DFT results

hexagonal Al₂Pt₄Sc₃ [P6̄2m] by r2SCAN -> density 10.15 g/cm³, cohesive energy 5.68 eV/atom, states at Fermi level 0.72 per eV per atom
tetragonal NiO₂Zn [P4/mmm] by r2SCAN -> density 6.92 g/cm³, energy above competing phases 56 meV/atom, cohesive energy 4.30 eV/atom
rhombohedral H₂Lu₂PtSe [R3m] by r2SCAN+D3 -> density 11.20 g/cm³, energy above competing phases 217 meV/atom, states at Fermi level 0.12 per eV per atom
cubic Ru₇Sc₄Si₆ [Im3̄m] by r2SCAN -> density 6.87 g/cm³, cohesive energy 5.97 eV/atom, states at Fermi level 0.60 per eV per atom
tetragonal Ag₂KP [P4/nmm] by r2SCAN+rVV10 -> density 4.71 g/cm³, energy above competing phases 24 meV/atom, cohesive energy 2.97 eV/atom
orthorhombic LiHoF₄ (lithium holmium fluoride) [Cmmm] by r2SCAN+rVV10 -> density 5.33 g/cm³ [measured: LiHoF4 (scheelite, I41/a): density = 5.72 g/cm³]
monoclinic Bi₂HfO₄Se [Pc] by r2SCAN+rVV10 -> density 8.83 g/cm³, energy above competing phases 565 meV/atom, cohesive energy 4.82 eV/atom, states at Fermi level 0.07 per eV per atom
triclinic Cu₂O₆TcZn [P1] by r2SCAN+rVV10 -> density 6.21 g/cm³, energy above competing phases 62 meV/atom, cohesive energy 4.58 eV/atom, states at Fermi level 0.09 per eV per atom
hexagonal MgMn₆Si₆ [P6/mmm] by r2SCAN -> density 5.11 g/cm³, cohesive energy 4.03 eV/atom, states at Fermi level 0.437 per eV per atom
Pt3CuB [P3m1] by r2SCAN -> density 16.70 g/cm³, energy above competing phases 96 meV/atom, cohesive energy 5.57 eV/atom, states at Fermi level 0.50 per eV per atom
tetragonal F₂LiO₂V [I4₁md] by r2SCAN+rVV10 -> density 3.63 g/cm³, cohesive energy 5.18 eV/atom
trigonal FeFrMo₂O₈ [P3̄] by r2SCAN+U -> density 4.36 g/cm³, energy above competing phases -15 meV/atom
tetragonal LaNiSb₂ [P4/nmm] by r2SCAN -> density 7.43 g/cm³, energy above competing phases 43 meV/atom, cohesive energy 4.27 eV/atom, states at Fermi level 0.66 per eV per atom
cubic BiCs₂F₆ [Fm3̄m] by r2SCAN -> density 4.81 g/cm³, cohesive energy 3.61 eV/atom
rhombohedral HfO₆SnSrZr [R3] by r2SCAN+rVV10 -> density 6.78 g/cm³, cohesive energy 6.70 eV/atom
double perovskite calcium orthotellurate by r2SCAN -> density 4.40 g/cm³, energy above competing phases -72 meV/atom, cohesive energy 5.17 eV/atom
EuCd2As2 [P-3m1] by r2SCAN -> density 6.97 g/cm³, energy above competing phases -85 meV/atom, cohesive energy 2.79 eV/atom, states at Fermi level 0.04 per eV per atom
CsTmCdTe3 [Cmcm] by PBE -> density 5.71 g/cm³, energy above competing phases -12 meV/atom [measured: density = 6.036 g/cm³ (orthorhombic, calculated from X-ray cell)]
orthorhombic HoPdSc [Pnma] by r2SCAN -> density 7.79 g/cm³, states at Fermi level 0.97 per eV per atom
trigonal Li₆RbSe₃ [P3̄m1] by r2SCAN -> density 2.56 g/cm³, energy above competing phases 51 meV/atom, cohesive energy 3.01 eV/atom, states at Fermi level 0.08 per eV per atom
rhombohedral ordered CdS₀.₅Te₀.₅ [R3̄m] by r2SCAN -> density 6.594 g/cm³, mean distance to the nearest neighbour 2.846 Å, lattice constant a 4.079 Å, lattice constant c 20.16 Å, mean distance from the Cd site to its 6 nearest neighbours 2.896 Å
tetragonal MgS₂Yb [P4/mmm] by r2SCAN -> density 5.42 g/cm³, cohesive energy 4.39 eV/atom, states at Fermi level 0.237 per eV per atom
hexagonal BRe₃Si₂W₃ [P6̄2m] by r2SCAN -> density 16.31 g/cm³, cohesive energy 7.01 eV/atom, states at Fermi level 0.66 per eV per atom
LaOsSi3 [I4mm] by PBE -> density 7.44 g/cm³, energy above competing phases -19 meV/atom, cohesive energy 5.90 eV/atom, states at Fermi level 0.40 per eV per atom
rhombohedral IInTe [R3̄m] by rev-vdW-DF2 -> density 5.15 g/cm³ [measured: IInTe (monoclinic, P21/c): density = 5.07 g/cm³ (experimental density, not X-ray)]
orthorhombic ordered Cs₀.₂Rb₀.₈Br [Cmcm] by r2SCAN+rVV10 -> density 3.39 g/cm³, energy above competing phases 33 meV/atom, cohesive energy 3.12 eV/atom
monoclinic Cl₁₈ScTi₈ [P2/m] by r2SCAN+U+rVV10 -> density 2.86 g/cm³, energy above competing phases 19 meV/atom
trigonal FHoTe [P3̄m1] by r2SCAN+rVV10 -> density 6.80 g/cm³, energy above competing phases 510 meV/atom
tetragonal O₅Sc₂Tc [P4₂/m] by r2SCAN -> density 4.83 g/cm³, energy above competing phases 60 meV/atom, cohesive energy 6.54 eV/atom
rhombohedral AlLi₃Pd [R3̄m] by r2SCAN -> density 3.47 g/cm³, cohesive energy 2.87 eV/atom, states at Fermi level 0.31 per eV per atom
orthorhombic B₆LuRu₂ [Immm] by PBE -> density 8.28 g/cm³, energy above competing phases 145 meV/atom, cohesive energy 6.50 eV/atom, states at Fermi level 0.31 per eV per atom
orthorhombic FeO(OH) (iron oxyhydroxide) [Fdd2] by r2SCAN -> density 4.51 g/cm³, energy above competing phases 25 meV/atom, cohesive energy 4.59 eV/atom [measured: FeO(OH) (goethite, Pnma): density = 4.37 g/cm³ (from specific gravity)]